First-principles data

At the DFT-PBEsol level, Cu1 Ir1 (No. 187) shows a unit cell volume of 26.08 Å³ and a number of formula units Z of 1. At the DFT-r2SCAN level, Ag3 Au1 Sn2 Te8 Ti2 (No. 5) shows a unit cell volume of 1066 Å³ and a number of atoms in the cell of 32.